First-principles data

tetragonal Mo4 Nb1 V3 [P4/mmm]; DFT-r2SCAN; unscreened free-carrier plasma energy ħω_p: 7.58 eV; lowest plasmon energy: 11.25 eV; localised surface plasmon Q factor (−ε_1/ε_2) for 633 nm light: 0.04; solar-weighted absorptance of an optically thick sample: 32 %; luminous transmittance T_lum for a 10 nm thin film: 14 %; width of the photon-energy range with hyperbolic dispersion: 0.00 eV
monoclinic K3 N6 Np1 Th2 [C2/m]; DFT-r2SCAN; mean net atomic charge of K from Bader analysis: 0.77 e; mean net atomic charge of Th from Bader analysis: 2.38 e; mean net atomic charge of Np from Bader analysis: 2.38 e; mean net atomic charge of N from Bader analysis: -1.57 e
cubic elpasolite Cs2NaYF6, holes; HSE06+SOC (remark: The holes are so heavy that they may hop rather than move in bands, which the calculation assumes); (PF/τ)_max (300 K): 14 ×10¹⁰ W/(m K² s); (PF/τ)_max (600 K): 18 ×10¹⁰ W/(m K² s); (PF/τ)_max (900 K): 18 ×10¹⁰ W/(m K² s)
orthorhombic Au2 Ca1 Y1 [Amm2]; DFT-r2SCAN; ε″ (interband, 3 eV): 4.7; ε″ (interband, 5 eV): 6.0
monoclinic F6 Mg1 Mo1 [C2/m]; r2SCAN+U+rVV10 shifted to the HSE06 gap; calculated absorption onset energy minus bandgap: 2.44 eV; photon energy at which the direct absorption coefficient reaches 10 μm⁻¹: 5.51 eV; optical absorption coefficient for vertical transitions at a wavelength of 589 nm: 0.00 per μm; ideal solar conversion efficiency of a 0.5 micron thick PV cell without phonon-assisted absorption: 1.1 %
monoclinic Cs5 Fe1 O4 [P21/c]; r2SCAN+U+rVV10; band gap pressure coefficient: 211 meV/GPa; calculated band gap volume deformation potential: -5.80 eV; calculated direct band gap deformation potential ∂E_g,dir/∂ln V: -6.14 eV; log-log slope of magnetic moment versus volume: 0.01; bulk modulus B: 27.5 GPa
tetragonal ordered Sr0.5Ca0.5Te3 [P-4]; PET-OMat-S (machine-learned potential); heat of formation: -0.7 eV atom⁻¹
(2 0 1) orthorhombic ordered Ba0.75Sr0.25O surface [Cmmm], Ba3SrO4 termination above Ba3SrO4, from the bulk band edges; DFT-HSE06; E_vac − E_VBM: 3.9 eV